According to r2SCAN, orthorhombic IrGaAl [Pnma, no. 62] has a unit-cell volume (Z = 4) of 177.8 Å³ and a volume per atom of 14.82 Å³.

At the PET-OMat-S (machine-learned potential) level, orthorhombic Sr3PbSe4 [Pmmm, no. 47] shows a unit-cell volume of 248.5 Å³, a number of atoms in the cell of 8 and a volume per atom of 31.06 Å³.

According to r2SCAN, CaAl2P2 [P63/mmc] has a unit-cell volume (Z = 2) of 213.4 Å³.

At the r2SCAN+rVV10 level, orthorhombic K2NaGaAs2 [Ibam, no. 72] shows a unit-cell volume (24 atoms) of 641.3 Å³.

At the PBE+U level, monoclinic ZnVF5 [C2/c, no. 15] shows a unit-cell volume (28 atoms) of 371.8 Å³.

At the r2SCAN+D4 level, monoclinic LuGeSe3 [P21/c, no. 14] shows a unit-cell volume of 446.4 Å³ and a number of atoms in the cell of 20.

According to r2SCAN, hexagonal Hf2TlC [P63/mmc, no. 194] has a unit-cell volume of 142.1 Å³ and a number of atoms in the cell of 8.

According to PBEsol, tetragonal Mg2Ni4SnSb [P4/mmm, no. 123] has a unit-cell volume (8 atoms) of 113.0 Å³.

At the PBEsol level, cubic perovskite cesium calcium fluoride shows a unit-cell volume (5 atoms) of 90.73 Å³.

At the r2SCAN level, CuPt-ordered GaAlAs2 shows a unit-cell volume (hexagonal axes) of 274.0 Å³ and a number of formula units Z of 3.

At the PBE level, monoclinic K2Ag2SnSe4 [P2/c, no. 13] shows a unit-cell volume (18 atoms) of 527.4 Å³ and a volume per atom of 29.30 Å³.

At the r2SCAN level, BaSrIn2Se5 [P21/c] shows a unit-cell volume of 1116 Å³, a number of formula units Z of 4 and a volume per atom of 31.00 Å³.

At the PBEsol level, LaC2 [Fm-3m] shows a unit-cell volume (Z = 4) of 204.8 Å³.

At the r2SCAN level, monoclinic CoPtV2Si4 [Pm, no. 6] (remark: doubtful: it relaxed to a cell whose proportions differ from the given one's by over 8%) shows a unit-cell volume of 107.8 Å³, a number of atoms in the cell of 8 and a volume per atom of 13.48 Å³.

According to PET-OMat-S (machine-learned potential), rhombohedral Mo3IrO8 [R-3, no. 148] has a unit-cell volume (hexagonal axes) of 386.6 Å³ and a number of formula units Z of 3.

At the r2SCAN level, RbTmMo2O8 [C2/c] shows a unit-cell volume (48 atoms) of 626.4 Å³ and a volume per atom of 13.05 Å³.